{"formula": "NbF5", "sg": "P4/n", "xc": "rev-vdW-DF2", "effective mass of electrons [m₀]": 3.24}
{"formula": "Rb2K2Au2O", "sg": "Immm", "xc": "r2SCAN meta-GGA", "effective mass of electrons [m₀]": 0.43}